formula & symmetry & system & theory & remark & result \\
\hline
trigonal Zn$_{2}$SeCl$_{2}$ & P-3m1 & - & r²SCAN+D3(BJ) & - & enthalpy of formation -1.0 eV atom⁻¹ \\
monoclinic ZrMoO$_{5}$ & C2/c & Ag interstitial & the study of a defect (r²SCAN, against HSE06's band edges) & - & mid-gap defect formation energy in the most favourable chemical-potential limit -0.11 eV; ΔE$_{f}$ of the interstitial (E$_{F}$ at mid-gap, μ of the pure element) -0.11 eV \\
CaY2Pt9 & R-3m & - & r2SCAN & - & N_3d(E$_{F}$) of Ca in states/(eV·Ca atom) 0.26; N_4d(E$_{F}$) of Y in states/(eV·Y atom) 0.48; N_5d(E$_{F}$) of Pt in states/(eV·Pt atom) 0.63 \\
triclinic AuNp$_{2}$I$_{8}$ & P-1 & - & r²SCAN+rVV10 & - & theoretical E$_{CBM}$ − E$_{VBM}$ in the gapped spin channel 2.35 eV \\
triclinic C$_{15}$H$_{15}$NSe$_{2}$ & P-1 & substitutional P on the N site, in equilibrium with the phases into which the crystal would decompose & r²SCAN+rVV10 with HSE06 band edges & - & E$_{f}$(q = +1, E$_{F}$ = E$_{VBM}$) 2.30 eV; E$_{f}$(q = 0, E$_{F}$ = E$_{VBM}$) 2.42 eV; E$_{f}$(q = -1, E$_{F}$ = E$_{VBM}$) 5.81 eV; E$_{f}$(q = -2, E$_{F}$ = E$_{VBM}$) 9.73 eV \\
RbHgInCl4 & P21/m & - & r²SCAN+rVV10 & - & average QTAIM charge of Rb 0.88 e; average QTAIM charge of Hg 0.02 e; average QTAIM charge of In 1.65 e; average QTAIM charge of Cl -0.64 e \\
sinnerite (Cu$_{6}$As$_{4}$S$_{9}$) & - & Cu monovacancy, site 1a at 0 0 0 & r²SCAN with HSE06 band edges & - & (0/-) CTL above the VBM 0.04 eV; (0/-) CTL below the CBM 1.07 eV \\
CdGe2 & R-3m & on the lattice of MgGe2 & PET-OMat-S (machine-learned potential) & - & C$_{11}$ 87.28 GPa; C$_{12}$ 47.30 GPa; C$_{13}$ 71.82 GPa; C$_{33}$ 70.52 GPa; C$_{44}$ 10.02 GPa \\
BiInO4 & P2/c & - & r2SCAN & - & average volume of bismuth atoms by Bader partitioning 12.8 Å^3; average volume of indium atoms by Bader partitioning 11.6 Å^3; average volume of oxygen atoms by Bader partitioning 13.5 Å^3 \\
orthorhombic FrY$_{2}$F$_{7}$ & Cmmm & - & r2SCAN & - & electron effective mass along [100] 0.49 mₑ; electron effective mass along b 0.54 mₑ; electron effective mass along the c axis 0.55 mₑ \\
P63mc Ru7B3(10-10) on P-3m1 AgScSe2(10-12) & - & - & r²SCAN+rVV10 & - & shortest interfacial contact distance 2.21 Å; interface dipole 0.0651 eV \\
Ba2Ca6Ir & Fm-3m & - & r2SCAN & - & enthalpy of formation -0.1 eV atom⁻¹ \\
trigonal CoSb$_{2}$O$_{6}$ & P-31m & - & r²SCAN+U & - & shear modulus μ 65.7 GPa; Young's modulus of elasticity 171 GPa; lateral contraction ratio ν 0.30; theoretical density 6.32 g/cc; bulk modulus B 132 GPa; universal anisotropy factor A$_{U}$ 0.71 \\
ScPdIn & P-62m & - & r2SCAN & - & shear modulus μ 35 GPa; Young's modulus of elasticity 94 GPa \\
Ni4 P2 Tb1 & P42/mnm, tetragonal & - & r2SCAN & - & interband ε$_{2}$ at 3 eV 9.7; interband ε$_{2}$ at 5 eV 8.1 \\
tetragonal Pr$_{2}$O$_{2}$Te & I4/mmm & gap: HSE06, wavelength: 589, thickness: 500 & r²SCAN with independent particles and HSE06's gap, at 589 nm & 4f levels left out & n at 589 nm (for ħω < direct E$_{g}$) 2.65; refractive-index anisotropy Δn at 589 nm (when below the direct energy gap) 0.269 \\